Calculated properties

compound; symmetry; functional; resistivity times mean free path along worst axis [×10⁻¹⁶ Ω m²]
SnNbTi2N; Cmcm; r2SCAN meta-GGA; 20.6
ZnCuRh2; C2/m; r2SCAN meta-GGA; 11.5